First-principles data

Crystal & Space group & Method & Result \\
\hline
TaVN2 & Pmm2 & PET-OMat-S (machine-learned potential) & softest optical mode frequency at q = 0 (negative if unstable) 240.2 cm^-1 \\
C5H4 & C2/m & r²SCAN+rVV10 & calculated density 2.05 g cm⁻³; formation energy with respect to competing phases 69 meV atom⁻¹; E_coh 5.39 eV per atom \\